First-principles data

We ran r2SCAN meta-GGA on La2Co3 (space group Fdd2, no. 43) and found that its energy above the convex hull is 112 meV/atom, its E_coh per atom is 4.35 eV atom⁻¹, its DOS at the Fermi level is 0.46 per eV per atom, its bare linear specific-heat coefficient γb is 5.40 mJ/(mol K²) and its mass density is 7.48 g/cc.